compound & symmetry & method & result \\
\hline
TiO & P-6m2 & HISS+SOC & unit cell volume 18.73 Å³; number of formula units Z 1 \\
LaMgFe2Al7 & Pbam & r²SCAN & conventional cell volume (44 atoms) 757.7 Å³; volume per atom 17.22 Å³ \\
Hf2Al & I4/mcm & HSE06 & unit-cell volume 246.0 Å³; number of atoms in the cell 12 \\
Ir₂HfIn & Fm3̄m, #225 & PBEsol & volume of the conventional unit cell (16 atoms) 268.3 Å³; volume per atom 16.77 Å³ \\
TaNb₂W₂Ru & Cmmm, #65 & HSE06 & unit cell volume 195.5 Å³; number of formula units Z 2 \\
Ga₄NAs₃ & Cm, #8 & PET-OMAD-S (machine-learned potential) & unit cell volume (Z = 2) 310.1 Å³ \\
InGaAl₈As₈Sb₂ & C2, #5 & r²SCAN & cell volume (40 atoms) 982.4 Å³ \\
In₂Ga₂AlP₅ & Imm2, #44 & PBEsol & unit cell volume 442.8 Å³; number of formula units Z 2 \\